Computed values

CO2 (carbon dioxide) (space group Fm-3m) by GAM (remark: doubtful: it includes the strain energy of another functional's geometry) => ΔE relative to R-3c 3967 meV/atom